DFT results

r2SCAN gives BiSmNa2S4 (space group No. 10) a volume of the unit cell of 190.6 Å³, a number of formula units Z of 1 and a volume per atom of 23.82 Å³.
r2SCAN gives RaNbO3 (space group R-3m) a volume of the unit cell (hexagonal axes) of 692.1 Å³ and a number of atoms in the cell of 45.
AM05 gives Tl3AsSe3 (space group R3m) a volume of the unit cell (hexagonal axes) of 609.6 Å³ and a number of formula units Z of 3.
PBE gives VWHfC3 (space group No. 164) a volume of the unit cell of 127.4 Å³ and a number of formula units Z of 2.